DFT results

Q: What does DFT-PBEsol give for Pt₃Sn₄ (space group C2/m)?
A: The cell volume is 287.2 Å³, the number of formula units Z is 2 and the volume per atom is 20.51 Å³.

Q: What does DFT-r2SCAN give for Sr3CaNb2O9 (space group P21/c)?
A: The cell volume is 825.6 Å³ and the number of formula units Z is 4.

Task: estimate the DFT (LDA) result for In₅AlP₄Sb₂ (space group P3m1).
Answer: unit cell volume 321.2 Å³, number of formula units Z 1 and volume per atom 26.77 Å³

Task: estimate the WC result for RuAuZn₂ (space group Fm3̄m).
Answer: volume of the unit cell (16 atoms) 224.3 Å³ and volume per atom 14.02 Å³